Computed values

With DFT (r2SCAN), we obtain for CsPdF3 in No. 221 a constant-volume heat capacity at 50 K of 33.5 J/(mol K), a constant-volume heat capacity at 100 K of 72.5 J/(mol K), a constant-volume heat capacity at 200 K of 104.5 J/(mol K), a constant-volume heat capacity at 298 K of 114.5 J/(mol K), a constant-volume heat capacity at 600 K of 122.0 J/(mol K) and a constant-volume heat capacity at 1000 K of 123.5 J/(mol K). With DFT (r2SCAN), we obtain for B2 YbAg a constant-volume heat capacity at 50 K of 33.8 J/(mol K), a constant-volume heat capacity at 100 K of 44.8 J/(mol K), a constant-volume heat capacity at 200 K of 48.6 J/(mol K), a constant-volume heat capacity at 298 K of 49.2 J/(mol K), a constant-volume heat capacity at 600 K of 49.8 J/(mol K) and a constant-volume heat capacity at 1000 K of 49.8 J/(mol K). Calculations on BaAuF6 in No. 2 with DFT (r2SCAN) yield a constant-volume heat capacity at 50 K of 48.8 J/(mol K), a constant-volume heat capacity at 100 K of 100.0 J/(mol K), a constant-volume heat capacity at 200 K of 152.0 J/(mol K), a constant-volume heat capacity at 298 K of 172.8 J/(mol K), a constant-volume heat capacity at 600 K of 192.0 J/(mol K) and a constant-volume heat capacity at 1000 K of 196.8 J/(mol K). Calculations on AmI2 in No. 14 with r²SCAN+rVV10 yield a constant-volume heat capacity at 50 K of 53.1 J/(mol K), a constant-volume heat capacity at 100 K of 68.1 J/(mol K), a constant-volume heat capacity at 200 K of 72.9 J/(mol K), a constant-volume heat capacity at 298 K of 74.1 J/(mol K), a constant-volume heat capacity at 600 K of 74.7 J/(mol K) and a constant-volume heat capacity at 1000 K of 74.7 J/(mol K). Calculations on Cu3SbSe4 in No. 121 with DFT (r2SCAN) yield a constant-volume heat capacity at 50 K of 78.4 J/(mol K), a constant-volume heat capacity at 100 K of 144.0 J/(mol K), a constant-volume heat capacity at 200 K of 182.4 J/(mol K), a constant-volume heat capacity at 298 K of 191.2 J/(mol K), a constant-volume heat capacity at 600 K of 197.6 J/(mol K) and a constant-volume heat capacity at 1000 K of 199.2 J/(mol K). Experiment gives it a heat capacity of 201 J/(mol K) (298 K). With r²SCAN+rVV10, we obtain for NaSmTe2 in R-3m a constant-volume heat capacity at 50 K of 50.8 J/(mol K), a constant-volume heat capacity at 100 K of 82.0 J/(mol K), a constant-volume heat capacity at 200 K of 94.8 J/(mol K), a constant-volume heat capacity at 298 K of 97.6 J/(mol K), a constant-volume heat capacity at 600 K of 99.2 J/(mol K) and a constant-volume heat capacity at 1000 K of 99.6 J/(mol K). With DFT (r2SCAN), we obtain for CuAlTeSe in No. 9 a constant-volume heat capacity at 50 K of 34.0 J/(mol K), a constant-volume heat capacity at 100 K of 63.2 J/(mol K), a constant-volume heat capacity at 200 K of 86.0 J/(mol K), a constant-volume heat capacity at 298 K of 92.8 J/(mol K), a constant-volume heat capacity at 600 K of 98.0 J/(mol K) and a constant-volume heat capacity at 1000 K of 99.2 J/(mol K). Calculations on ordered SrSe0.2S0.8 in No. 12 with r²SCAN+rVV10 yield a constant-volume heat capacity at 50 K of 15.2 J/(mol K), a constant-volume heat capacity at 100 K of 33.4 J/(mol K), a constant-volume heat capacity at 200 K of 44.6 J/(mol K), a constant-volume heat capacity at 298 K of 47.4 J/(mol K), a constant-volume heat capacity at 600 K of 49.2 J/(mol K) and a constant-volume heat capacity at 1000 K of 49.6 J/(mol K). With DFT (r2SCAN), we obtain for CaB4S7 in No. 31 a constant-volume heat capacity at 50 K of 31 J/(mol K), a constant-volume heat capacity at 100 K of 88 J/(mol K), a constant-volume heat capacity at 200 K of 170 J/(mol K), a constant-volume heat capacity at 298 K of 220 J/(mol K), a constant-volume heat capacity at 600 K of 274 J/(mol K) and a constant-volume heat capacity at 1000 K of 289 J/(mol K). Calculations on Ba2InSbO in No. 11 with r²SCAN+rVV10 yield a constant-volume heat capacity at 50 K of 60.0 J/(mol K), a constant-volume heat capacity at 100 K of 92.0 J/(mol K), a constant-volume heat capacity at 200 K of 112.5 J/(mol K), a constant-volume heat capacity at 298 K of 118.5 J/(mol K), a constant-volume heat capacity at 600 K of 123.0 J/(mol K) and a constant-volume heat capacity at 1000 K of 124.0 J/(mol K). With DFT (r2SCAN), we obtain for TiMo2AlC2 in No. 194 a constant-volume heat capacity at 50 K of 10.8 J/(mol K), a constant-volume heat capacity at 100 K of 45.0 J/(mol K), a constant-volume heat capacity at 200 K of 89.4 J/(mol K), a constant-volume heat capacity at 298 K of 113.4 J/(mol K), a constant-volume heat capacity at 600 K of 138.0 J/(mol K) and a constant-volume heat capacity at 1000 K of 145.2 J/(mol K). Calculations on Sm2Ta2O7Cl2 in No. 12 with DFT (r2SCAN) yield a constant-volume heat capacity at 50 K of 46 J/(mol K), a constant-volume heat capacity at 100 K of 125 J/(mol K), a constant-volume heat capacity at 200 K of 218 J/(mol K), a constant-volume heat capacity at 298 K of 261 J/(mol K), a constant-volume heat capacity at 600 K of 304 J/(mol K) and a constant-volume heat capacity at 1000 K of 317 J/(mol K). Calculations on Ba3ZnIr2O9 in No. 194 with DFT (r2SCAN) yield a constant-volume heat capacity at 50 K of 75 J/(mol K), a constant-volume heat capacity at 100 K of 164 J/(mol K), a constant-volume heat capacity at 200 K of 266 J/(mol K), a constant-volume heat capacity at 298 K of 312 J/(mol K), a constant-volume heat capacity at 600 K of 356 J/(mol K) and a constant-volume heat capacity at 1000 K of 368 J/(mol K). With r²SCAN+U, we obtain for Ti2V2O7 in No. 1 a constant-volume heat capacity at 50 K of 23 J/(mol K), a constant-volume heat capacity at 100 K of 73 J/(mol K), a constant-volume heat capacity at 200 K of 156 J/(mol K), a constant-volume heat capacity at 298 K of 202 J/(mol K), a constant-volume heat capacity at 600 K of 252 J/(mol K) and a constant-volume heat capacity at 1000 K of 266 J/(mol K). With DFT (r2SCAN), we obtain for Sr3BiAlO6 in P21/c a constant-volume heat capacity at 50 K of 45 J/(mol K), a constant-volume heat capacity at 100 K of 110 J/(mol K), a constant-volume heat capacity at 200 K of 188 J/(mol K), a constant-volume heat capacity at 298 K of 226 J/(mol K), a constant-volume heat capacity at 600 K of 260 J/(mol K) and a constant-volume heat capacity at 1000 K of 268 J/(mol K). Calculations on MoF5 in No. 57 with r²SCAN+U+rVV10 yield a constant-volume heat capacity at 50 K of 36.0 J/(mol K), a constant-volume heat capacity at 100 K of 69.0 J/(mol K), a constant-volume heat capacity at 200 K of 102.0 J/(mol K), a constant-volume heat capacity at 298 K of 119.4 J/(mol K), a constant-volume heat capacity at 600 K of 139.8 J/(mol K) and a constant-volume heat capacity at 1000 K of 145.8 J/(mol K). Calculations on Ca3GeO4Cl2 in No. 62 with DFT (r2SCAN) yield a constant-volume heat capacity at 50 K of 45 J/(mol K), a constant-volume heat capacity at 100 K of 109 J/(mol K), a constant-volume heat capacity at 200 K of 176 J/(mol K), a constant-volume heat capacity at 298 K of 206 J/(mol K), a constant-volume heat capacity at 600 K of 236 J/(mol K) and a constant-volume heat capacity at 1000 K of 244 J/(mol K). Calculations on BiInSe3 in R3m with r²SCAN+rVV10 yield a constant-volume heat capacity at 50 K of 60.5 J/(mol K), a constant-volume heat capacity at 100 K of 98.5 J/(mol K), a constant-volume heat capacity at 200 K of 117.0 J/(mol K), a constant-volume heat capacity at 298 K of 121.0 J/(mol K), a constant-volume heat capacity at 600 K of 124.0 J/(mol K) and a constant-volume heat capacity at 1000 K of 124.5 J/(mol K). With DFT (r2SCAN), we obtain for AuScSnS3 in No. 63 a constant-volume heat capacity at 50 K of 49.8 J/(mol K), a constant-volume heat capacity at 100 K of 90.6 J/(mol K), a constant-volume heat capacity at 200 K of 127.2 J/(mol K), a constant-volume heat capacity at 298 K of 138.6 J/(mol K), a constant-volume heat capacity at 600 K of 147.0 J/(mol K) and a constant-volume heat capacity at 1000 K of 148.8 J/(mol K). With DFT (r2SCAN), we obtain for Ag2PO3F in No. 15 a constant-volume heat capacity at 50 K of 52.5 J/(mol K), a constant-volume heat capacity at 100 K of 82.6 J/(mol K), a constant-volume heat capacity at 200 K of 113.4 J/(mol K), a constant-volume heat capacity at 298 K of 131.6 J/(mol K), a constant-volume heat capacity at 600 K of 158.2 J/(mol K) and a constant-volume heat capacity at 1000 K of 168.0 J/(mol K). Calculations on ordered BeSn0.5Ge0.5P2 in No. 82 with DFT (r2SCAN) yield a constant-volume heat capacity at 50 K of 12.8 J/(mol K), a constant-volume heat capacity at 100 K of 33.6 J/(mol K), a constant-volume heat capacity at 200 K of 64.8 J/(mol K), a constant-volume heat capacity at 298 K of 80.0 J/(mol K), a constant-volume heat capacity at 600 K of 94.0 J/(mol K) and a constant-volume heat capacity at 1000 K of 97.6 J/(mol K). With DFT (r2SCAN), we obtain for BaEu2PtO5 in No. 117 a constant-volume heat capacity at 50 K of 53.1 J/(mol K), a constant-volume heat capacity at 100 K of 112.5 J/(mol K), a constant-volume heat capacity at 200 K of 169.2 J/(mol K), a constant-volume heat capacity at 298 K of 192.6 J/(mol K), a constant-volume heat capacity at 600 K of 215.1 J/(mol K) and a constant-volume heat capacity at 1000 K of 220.5 J/(mol K). Calculations on Ta2FeB2 in No. 127 with DFT (r2SCAN) yield a constant-volume heat capacity at 50 K of 14.0 J/(mol K), a constant-volume heat capacity at 100 K of 44.0 J/(mol K), a constant-volume heat capacity at 200 K of 78.5 J/(mol K), a constant-volume heat capacity at 298 K of 96.5 J/(mol K), a constant-volume heat capacity at 600 K of 116.0 J/(mol K) and a constant-volume heat capacity at 1000 K of 121.5 J/(mol K). With DFT (r2SCAN), we obtain for Ga3AlN4 in Pm a constant-volume heat capacity at 50 K of 11.2 J/(mol K), a constant-volume heat capacity at 100 K of 44.0 J/(mol K), a constant-volume heat capacity at 200 K of 97.6 J/(mol K), a constant-volume heat capacity at 298 K of 134.4 J/(mol K), a constant-volume heat capacity at 600 K of 178.4 J/(mol K) and a constant-volume heat capacity at 1000 K of 191.2 J/(mol K). Calculations on Ca2YBiO6 in No. 146 with DFT (r2SCAN) yield a constant-volume heat capacity at 50 K of 28 J/(mol K), a constant-volume heat capacity at 100 K of 86 J/(mol K), a constant-volume heat capacity at 200 K of 167 J/(mol K), a constant-volume heat capacity at 298 K of 203 J/(mol K), a constant-volume heat capacity at 600 K of 236 J/(mol K) and a constant-volume heat capacity at 1000 K of 244 J/(mol K). Calculations on YAl3O6 in No. 15 with DFT (r2SCAN) yield a constant-volume heat capacity at 50 K of 12 J/(mol K), a constant-volume heat capacity at 100 K of 50 J/(mol K), a constant-volume heat capacity at 200 K of 123 J/(mol K), a constant-volume heat capacity at 298 K of 169 J/(mol K), a constant-volume heat capacity at 600 K of 222 J/(mol K) and a constant-volume heat capacity at 1000 K of 239 J/(mol K). Calculations on KPrPdO3 in C2/m with DFT (r2SCAN) yield a constant-volume heat capacity at 50 K of 28.2 J/(mol K), a constant-volume heat capacity at 100 K of 67.8 J/(mol K), a constant-volume heat capacity at 200 K of 109.8 J/(mol K), a constant-volume heat capacity at 298 K of 127.2 J/(mol K), a constant-volume heat capacity at 600 K of 142.8 J/(mol K) and a constant-volume heat capacity at 1000 K of 147.0 J/(mol K). Calculations on BaCO3 in No. 59 with DFT (r2SCAN) yield a constant-volume heat capacity at 50 K of 24.0 J/(mol K), a constant-volume heat capacity at 100 K of 50.0 J/(mol K), a constant-volume heat capacity at 200 K of 70.5 J/(mol K), a constant-volume heat capacity at 298 K of 82.5 J/(mol K), a constant-volume heat capacity at 600 K of 104.5 J/(mol K) and a constant-volume heat capacity at 1000 K of 115.5 J/(mol K). As measured, BaCO3 (Pnma) has a heat capacity of 85.35 J/(mol K) (298 K). Calculations on AgAlGeTe4 in I-4 with r²SCAN+rVV10 yield a constant-volume heat capacity at 50 K of 79.8 J/(mol K), a constant-volume heat capacity at 100 K of 126.0 J/(mol K), a constant-volume heat capacity at 200 K of 157.5 J/(mol K), a constant-volume heat capacity at 298 K of 166.6 J/(mol K), a constant-volume heat capacity at 600 K of 172.2 J/(mol K) and a constant-volume heat capacity at 1000 K of 173.6 J/(mol K). With DFT (r2SCAN), we obtain for LiBa2Fe2N3 in No. 15 a constant-volume heat capacity at 50 K of 42.4 J/(mol K), a constant-volume heat capacity at 100 K of 87.2 J/(mol K), a constant-volume heat capacity at 200 K of 139.2 J/(mol K), a constant-volume heat capacity at 298 K of 164.8 J/(mol K), a constant-volume heat capacity at 600 K of 188.8 J/(mol K) and a constant-volume heat capacity at 1000 K of 196.0 J/(mol K). Calculations on ordered ZnTe0.25Se0.5S0.25 in No. 121 with DFT (r2SCAN) yield a constant-volume heat capacity at 50 K of 16.2 J/(mol K), a constant-volume heat capacity at 100 K of 32.4 J/(mol K), a constant-volume heat capacity at 200 K of 44.0 J/(mol K), a constant-volume heat capacity at 298 K of 47.0 J/(mol K), a constant-volume heat capacity at 600 K of 49.2 J/(mol K) and a constant-volume heat capacity at 1000 K of 49.6 J/(mol K). With DFT (r2SCAN), we obtain for Mg14CdZnO16 in P4/mmm a constant-volume heat capacity at 50 K of 26 J/(mol K), a constant-volume heat capacity at 100 K of 163 J/(mol K), a constant-volume heat capacity at 200 K of 458 J/(mol K), a constant-volume heat capacity at 298 K of 605 J/(mol K), a constant-volume heat capacity at 600 K of 742 J/(mol K) and a constant-volume heat capacity at 1000 K of 778 J/(mol K).